First-principles data

intermetallic Mg2Cd3AuCu2 (C222, orthorhombic)
functional: SevenNet-l3i5 (machine-learned potential)
volume of the conventional unit cell: 285.3 Å³
number of formula units Z: 2

calcium zirconium oxide (Ca4ZrO6) (R-3c, rhombohedral)
functional: SevenNet-l3i5 (machine-learned potential)
volume of the conventional unit cell (hexagonal axes): 938.0 Å³
number of atoms in the cell: 66

NpFe2 (Fd-3m)
functional: MACE-MPA-0 (machine-learned potential)
volume of the conventional unit cell (Z = 8): 366.8 Å³

manganese iron boride (Mn2FeB2) (P4/mbm, tetragonal)
functional: DFT (r2SCAN)
volume of the conventional unit cell (10 atoms): 89.30 Å³

Rb2ZnPtCl6 (P-3m1)
functional: DFT (r2SCAN)
volume of the conventional unit cell (10 atoms): 258.1 Å³
volume per atom: 25.81 Å³

intermetallic HfTiGa4Al6 (I-42m, tetragonal)
functional: hybrid DFT (HSE06)
volume of the conventional unit cell: 419.0 Å³
number of formula units Z: 2

beryllium (P63/mmc, hexagonal)
functional: DFT-PBE
volume of the conventional unit cell: 16.04 Å³
number of atoms in the cell: 2

intermetallic Sr2Ir2ZnCd3 (Pm, monoclinic)
functional: hybrid DFT (HSE06)
volume of the conventional unit cell: 199.6 Å³
number of atoms in the cell: 8

Zr3TiGaAl3 (Pm)
functional: PET-OMat-S (machine-learned potential)
volume of the conventional unit cell (8 atoms): 147.9 Å³

GeZrO4 (R-3m, rhombohedral)
functional: MACE-MPA-0+D3(BJ) (machine-learned potential)
remark: doubtful: it relaxed to a cell whose proportions differ from the given one's by over 8%
volume of the conventional unit cell (hexagonal axes): 184.1 Å³
number of formula units Z: 3

hafnium niobium bismuth sulfide (HfNb3BiS) (P4mm, tetragonal)
functional: DFT (r2SCAN)
volume of the conventional unit cell (Z = 1): 120.7 Å³

tungsten molybdenum vanadium oxide (WMo2VO8) (P2/m, monoclinic)
functional: DFT-PBEsol
volume of the conventional unit cell (12 atoms): 126.5 Å³
volume per atom: 10.55 Å³

MgInCu3Ag (R3m)
functional: r2SCAN+SOC
volume of the conventional unit cell (hexagonal axes): 278.6 Å³
number of formula units Z: 3

Co9NiH2 (P4/m)
functional: DFT (r2SCAN)
volume of the conventional unit cell (Z = 1): 112.0 Å³
volume per atom: 9.330 Å³

intermetallic Ag9InSn2 (P2, monoclinic)
functional: DFT-PBEsol
remark: doubtful
volume of the conventional unit cell: 217.0 Å³
number of formula units Z: 1

common salt
functional: DFT (LDA)
volume of the conventional unit cell: 165.1 Å³
number of formula units Z: 4

titanium tin nitride (Ti13Sn8N7) (R3m, rhombohedral)
functional: DFT (r2SCAN)
volume of the conventional unit cell (hexagonal axes): 1250 Å³
number of formula units Z: 3
volume per atom: 14.88 Å³

yttrium scandium gallium nitride (Y6ScGaN8) (P2/m, monoclinic)
functional: PET-MAD-S 1.6 (machine-learned potential)
volume of the conventional unit cell: 218.6 Å³
number of formula units Z: 1
volume per atom: 13.66 Å³

Cs2InGaSe4 (C2)
functional: DFT-PBEsol
volume of the conventional unit cell: 558.6 Å³
number of atoms in the cell: 16
volume per atom: 34.92 Å³

bismuth sulphide (R-3c, rhombohedral)
functional: SCAN+rVV10
volume of the conventional unit cell (hexagonal axes, Z = 6): 821.5 Å³

Hf3S2SeTe3 (P31m, trigonal)
functional: rVV10
volume of the conventional unit cell: 248.0 Å³
number of formula units Z: 1

MgBe3Po4 (P-43m, cubic)
functional: PET-MAD-S 1.6+D3(BJ) (machine-learned potential)
volume of the conventional unit cell: 218.2 Å³
number of formula units Z: 1

BiAsS3 (P21, monoclinic)
functional: r2SCAN+rVV10
volume of the conventional unit cell: 523.0 Å³
number of formula units Z: 4
volume per atom: 26.15 Å³

intermetallic LaV2CoIr (Cmcm, orthorhombic)
functional: DFT (r2SCAN)
volume of the conventional unit cell: 352.4 Å³
number of formula units Z: 4